Computed values

| Crystal | Space group | Functional | Result |
|---|---|---|---|
| Cu3Au2Si | Cm | r2SCAN | volume of the conventional unit cell (12 atoms) 168.8 Å³ |
| CdZn2Se2Te | P3m1 | PET-OMat-S (machine-learned potential) | volume of the conventional unit cell 165.7 Å³; number of formula units Z 1; volume per atom 27.61 Å³ |
| BaLaAg2Zn2 | P-3m1 | PBEsol | conventional cell volume (6 atoms) 150.8 Å³; volume per atom 25.13 Å³ |
| Cs2IrOCl5 | Cmcm | HSE06 | volume of the conventional unit cell 1084 Å³; number of formula units Z 4 |
| Sr3Sc2O5I2 | I4/mmm | r2SCAN+rVV10 | unit cell volume 470.6 Å³; number of formula units Z 2 |
| ScTaInC | P-6m2 | PBEsol | unit-cell volume (8 atoms) 130.3 Å³ |
| Mn2NiO3 | P-3m1 | SevenNet-l3i5 (machine-learned potential) | unit cell volume 64.52 Å³; number of formula units Z 1; volume per atom 10.75 Å³ |
| Ru4BiP | P4mm | LAK | conventional cell volume (Z = 1) 100.5 Å³ |